W3MoSe4S4 [P-6m2] (at 300 K) was studied in r²SCAN+rVV10, where its cubic-to-harmonic force ratio in percent at classical thermal displacements equals 12, its Γ_4ph as a percentage of Γ_total for heat-carrying phonons equals 3 and its percentage contribution of tunneling to thermal conductivity equals 0.00.